At the PET-MAD, harmonic, at constant volume, on a structure that the potential relaxed and DFT didn't level, Cs2AgTaSe4 in Imm2 shows a harmonic phonon heat capacity at 298 K calculated with a machine-learned potential of 192.8 J/(mol K).
At the PBEsol, quasi-harmonic to first order, at constant pressure, with the electrons' part, if any level, Lu2Ni2Zn15 in R-3m shows a Cp at 300 K (PBEsol) of 475 J/(mol K).